Simulation summary

At the HSE06 hybrid DFT level, CuCdAlS₃ (Cm) shows a p-type Fermi surface complexity factor calculated with the HSE06 hybrid functional of 6.4, a HSE06 hole effective mass along the lightest direction of 0.33 m₀, a maximum effective mass of holes over all directions with the HSE06 hybrid functional of 30.48 m₀, a minimum vertical separation between the two highest valence bands near the VBM (HSE06) of 0.38 eV, an assured HSE06 complexity factor for holes of 4.6 and an assured hole density-of-states effective mass (HSE06) of 2.10 m₀.
At the HSE06 hybrid DFT level, Cd₂PCl₂ (P2₁/c) shows a p-type Fermi surface complexity factor calculated with the HSE06 hybrid functional of 3.0, a HSE06 hole effective mass along the lightest direction of 0.36 m₀, a maximum effective mass of holes over all directions with the HSE06 hybrid functional of 27.92 m₀, a minimum vertical separation between the two highest valence bands near the VBM (HSE06) of 0.65 eV, an assured HSE06 complexity factor for holes of 2.6 and an assured hole density-of-states effective mass (HSE06) of 1.05 m₀.